Within EAM (force field), cubic Ag₇Al (Fm3̄m) is found to have a lowest optical phonon frequency at Γ (imaginary shown as negative) of 63.38 cm⁻¹.
Pt4Te4SSe3 (Cm) was studied in r2SCAN+rVV10, where its lowest optical phonon frequency at Γ (imaginary shown as negative) equals 85.74 cm⁻¹.
rhombohedral AgTlSe₂ (R3̄m) (under biaxial strain of -1.2% in the (112̄0) plane) was studied in HSE06 (remark: doubtful: the cells may differ in a second way, such as a distortion that only some of them made, so their differences needn't come from the stated change), where its lowest optical phonon frequency at Γ (imaginary shown as negative) equals 31.94 cm⁻¹.
Within r2SCAN, Rb3AuCl2 (Immm) is found to have a lowest optical phonon frequency at Γ (imaginary shown as negative) of 39.28 cm⁻¹.
monoclinic MgAg₂Al₂ (C2/m) (under biaxial strain of +1.2% in the (001) plane) was studied in PBEsol, where its lowest optical phonon frequency at Γ (imaginary shown as negative) equals 68.30 cm⁻¹.
orthorhombic YIn₂Ga₂N₅ (Imm2) was studied in r2SCAN, where its lowest optical phonon frequency at Γ (imaginary shown as negative) equals 69.44 cm⁻¹, its isotropic average of the lattice thermal conductivity tensor at 300 K equals 29.04 W m⁻¹ K⁻¹ and its average lattice thermal conductivity of the isotopically pure crystal at 300 K equals 29.70 W m⁻¹ K⁻¹.
Within PBEsol, tetragonal titanium monosulfide (I4₁md) is found to have a lowest optical phonon frequency at Γ (imaginary shown as negative) of 216.8 cm⁻¹.
Within PBEsol, ScIn2S4Br (C2/m) is found to have a lowest optical phonon frequency at Γ (imaginary shown as negative) of -111.8 cm⁻¹.